DFT results

We ran r2SCAN with HSE06 band edges on a substitutional Br impurity at the Se site (Br_Se) in wurtzite zinc selenide (P6₃mc) (in the growth that favours it most) and found that its formation energy with the Fermi level at midgap is 0.24 eV.
When Hg on the Cd site (Hg_Cd) in HgCdSeS (R3m) (in the growth that favours it most) is calculated with r2SCAN+rVV10 with HSE06 band edges, the formation energy with the Fermi level at midgap is 0.02 eV.
When a substitutional Sn impurity at the Ga site (Sn_Ga) in monoclinic gallium(III) sulfide (Cc) (site 4a at 0 0.07 0, in the growth that favours it most) is calculated with r2SCAN with HSE06 band edges, the formation energy with the Fermi level at midgap is 1.05 eV.
When Ag vacancy in Ag2PO3F (C2/c) (site 4a at 0 0 0, in the growth that favours it most) is calculated with r2SCAN with HSE06 band edges (remark: further charges may be stable), the formation energy with the Fermi level at midgap is 0.49 eV.
We ran r2SCAN+rVV10 with HSE06 band edges on a substitutional O impurity at the P site (O_P) in K₄BeP₂ (R-3m) (in the growth that favours it most) and found that its formation energy with the Fermi level at midgap is 1.18 eV.
We ran r2SCAN with HSE06 band edges on an O vacancy defect (Vac_O) in orthorhombic barium metasilicate (site 4a at 0.24 0.08 0.9, in the growth that favours it most) (remark: further charges may be stable) and found that its formation energy with the Fermi level at midgap is 0.34 eV.
We ran r2SCAN+rVV10 with HSE06 band edges on a substitutional Cl impurity at the Se site (Cl_Se) in Ga₂TeSe₄ (I4/m) (in the growth that favours it most) (remark: further charges may be stable) and found that its formation energy with the Fermi level at midgap is 1.14 eV.
We ran r2SCAN+rVV10 with HSE06 band edges on Sb on the S site (Sb_S) in YSbS₃ (P2₁/m) (site 2e at 0.46 0.25 0.33, in the growth that favours it most) and found that its formation energy with the Fermi level at midgap is 1.16 eV.